In5Al2As4Sb3 (R3m) / PBEsol / energy of formation -0.15 eV per atom
Y2Si4CN6 (P21/c) / r2SCAN / energy above hull 0.0 meV/atom / cohesive energy 6.28 eV/atom / density 4.23 g/cm³ [experiment: density 4.23 g/cm³ (X-ray density)]
tetragonal In₂AlSb₃ (I4̄m2, no. 119) / HSE06 + SOC / undoped Seebeck coefficient (a, 600 K) -442 μV/K / undoped Seebeck coefficient (a, 900 K) -316 μV/K / undoped Seebeck coefficient (c, 600 K) -417 μV/K / undoped Seebeck coefficient (c, 900 K) -280 μV/K
hexagonal Na₆CrP₄ (P6₃mc, no. 186) / HSE06 / computed least direct gap 1.15 eV / computed band gap with spin-orbit coupling 1.08 eV
VPd9Sn2 (P4/mmm) / r2SCAN / states at the Fermi level 0.29 per eV per atom
monoclinic La₆CoNi₂ (P2₁/c, no. 14) / r2SCAN / field gradient Vzz (Co) 4.77 ×10²¹ V/m² / field gradient's asymmetry (Co) 0.92 / quadrupole coupling size (Co) 48.4 MHz / highest NQR line (Co) 9.43 MHz / field gradient Vzz (Ni) -5.68 ×10²¹ V/m² / field gradient's asymmetry (Ni) 0.34
cubic RbBr(100) deposited on cubic Tl₂PtCl₆(100) / r2SCAN+rVV10 / work of separation 0.188 J/m² / shortest distance across 3.48 Å / interface dipole -0.316 eV
W3NiIr4 (I4/mmm) / r2SCAN / states at the Fermi level per eV per atom of its element (W 5d) 0.55 / states at the Fermi level per eV per atom of its element (Ni 3d) 0.75 / states at the Fermi level per eV per atom of its element (Ir 5d) 0.37
tetragonal HfRuIr₆ (P4/mmm, no. 123) / r2SCAN / electrons per atom (filled shells, Hf 5d) 3.1 / band centre from the Fermi level (filled shells, Hf 5d) -3.64 eV / electrons per atom (filled shells, Ru 4d) 7.1 / band centre from the Fermi level (filled shells, Ru 4d) -3.43 eV / electrons per atom (filled shells, Ir 5d) 7.8 / band centre from the Fermi level (filled shells, Ir 5d) -3.64 eV
monoclinic Na₂ErBiS₄ (P2/m, no. 10) / HSE06 (remark: 4f levels left out) / computed least direct gap 2.90 eV
trigonal Sr₃Al₂MoO₉ (P3̄m1, no. 164) / r2SCAN / energy above hull 2 meV/atom / cohesive energy 5.98 eV/atom / density 5.44 g/cm³
C4H8Cl4O2Te (Cmcm) / HSE06 / computed least direct gap 3.77 eV / computed band gap with spin-orbit coupling 3.52 eV / computed least direct gap with spin-orbit coupling 3.56 eV
hexagonal Sn₅W₈O₂₂ (P6₃/m, no. 176) / r2SCAN+U / energy above hull 27 meV/atom / density 8.30 g/cm³
monoclinic NdNbO₄ (C2/c, no. 15) / r2SCAN / distance to the next valence band 0.10 eV
monoclinic Ca₂CuAs₂ (C2/m, no. 12) / r2SCAN / permittivity at 633 nm (ε1) 15 / permittivity at 633 nm (ε2) 11
monoclinic Cu₃Te₄ (C2/m, no. 12) / r2SCAN+rVV10 / states at the Fermi level 0.42 per eV per atom
triclinic MnGa₃Nb₁₁WO₃₆ (P1, no. 1) / r2SCAN (remark: the magnetic order is undecided) / largest atomic moment 3.98 μB / magnetisation 0.09 T / lead of parallel spins over the best other order 0.0 meV per magnetic atom
Li2MgGeBr6 (R3) / r2SCAN+rVV10 shifted to the HSE06 gap / refractive index at long wavelengths 2.07 / electronic permittivity 4.28 / refractive index at 589 nm 2.15 / birefringence at long wavelengths 0.004 / birefringence at 589 nm 0.003 / Abbe number 17
BaAl2GeS6 (P1) / r2SCAN (remark: signs depend on the cell's orientation) / piezoelectric stress coefficient (e21) -0.14 C/m² / piezoelectric stress coefficient (e22) 0.20 C/m² / piezoelectric stress coefficient (e23) 0.18 C/m² / piezoelectric stress coefficient (e24) 0.04 C/m² / piezoelectric stress coefficient (e25) 0.21 C/m² / piezoelectric stress coefficient (e26) 0.06 C/m²
cubic MgCo₂Ge (Fm3̄m, no. 225) / r2SCAN / net moment 0.00 μB per atom
K2SrMnBr6 (P21/c) / r2SCAN+U+rVV10 / mean Bader charge (K) 0.85 e / mean Bader charge (Sr) 1.58 e / mean Bader charge (Mn) 1.38 e / mean Bader charge (Br) -0.78 e
Mn5Ge (Cmmm), (100) surface, 3.7 Å film / HSE06 / computed band gap 0.00 eV
cubic HfOsCoGa (F4̄3m, no. 216), at the lattice parameters of HfFeCoGa / revTPSS / net moment 0.00 μB per atom
Os2Si3 (Pbcn) / r2SCAN / hole mass (along b) 0.21 m_e / hole mass (along a) 0.72 m_e / hole mass (along c) 0.76 m_e